Simulation summary

Zn2SeS [P3m1]; r2SCAN; highest mode slope 6.6 cm-1/GPa; highest mode Gruneisen parameter 1.54; least Gruneisen parameter of modes from 50 cm-1 -1.2; bulk modulus 71 GPa
CdF$_{4}$ [C2/m]; r2SCAN+rVV10; mean Bader basin volume (Cd) 14.7 Å³; mean Bader basin volume (F) 12.7 Å³
stannite-type Cu$_{2}$HgSiTe$_{4}$; r2SCAN+rVV10; density 6.53 g/cm³; energy above competing phases 0 meV/atom; cohesive energy 3.11 eV/atom [measured: density 6.5416 g/cm³ (tetragonal, calculated from X-ray cell)]
Rh6Zn5Si [Immm]; r2SCAN; plasma frequency 5.94 eV; rms Fermi velocity 7.26 ×10⁵ m/s; resistivity times mean free path 10.5 ×10⁻¹⁶ Ω m²; lowest plasma frequency 5.78 eV; highest plasma frequency 6.08 eV; resistivity times mean free path along best axis 10.3 ×10⁻¹⁶ Ω m²
SnS$_{2}$ [Fd$\bar{3}$m], F$_{S}$; r2SCAN with HSE06 band edges (remark: further charges may be stable); unpaired electrons (charge +1) 0.00; unpaired electrons (charge 0) 1
RbTlRhF₆ [P312, no. 149]; r2SCAN shifted to the HSE06 gap; calculated onset above band gap 0.13 eV; onset of direct absorption at 10 per μm 0.93 eV
smithsonite (ZnCO$_{3}$) [R$\bar{3}$c], O$_{i}$; DD-RSH-CAM; transition level above valence band (-1/-2) 4.40 eV; transition level below conduction band (-1/-2) 3.80 eV
V$_{2}$O$_{3}$F [Amm2]; r2SCAN+U; electron mass (along b) 1.1 m_e; electron mass (along c) 23 m_e